r2SCAN with HSE06 band edges run on a-Al2O3–largely disordered Be3Pt interface (remark: a learned potential made the glass; doubtful) finished: p-type Schottky barrier = 4.297 eV
r2SCAN+rVV10 with HSE06 band edges run on film of Cu3Al(100) on PbCl2(001) (remark: this method failed a lab check: a barrier's change between two metals on one substrate) finished: p-type Schottky barrier = 3.18 eV
r2SCAN with HSE06 band edges run on a-ZrO2–largely disordered Al3Ir interface, interfacial oxygen 2 nm⁻² (remark: a learned potential made the glass; doubtful) finished: p-type Schottky barrier = 4.349 eV
r2SCAN+rVV10 with HSE06 band edges run on monolayer BiOI on TaSe2 (remark: this method failed a lab check: a barrier's change between two contacts, against spectra) finished: p-type Schottky barrier = 1.32 eV
r2SCAN with hybrid band edges run on amorphous Ta0.8Ca0.2O2.2 on GaN (remark: a learned potential made the glass) finished: hole injection barrier = 1.177 eV
r2SCAN with HSE06 band edges run on a-ZrO2–largely disordered BeTi interface, interfacial oxygen 7 nm⁻² (remark: a learned potential made the glass; doubtful) finished: p-type Schottky barrier = 4.235 eV
r2SCAN with hybrid band edges run on a-Ti0.7Si0.3O1.22N0.52 on top of 4H-SiC (remark: a learned potential made the glass) finished: hole injection barrier = 1.115 eV
r2SCAN with HSE06 band edges run on PtZr on amorphous Al2O3 (remark: a learned potential made the glass; doubtful) finished: p-type Schottky barrier = 4.448 eV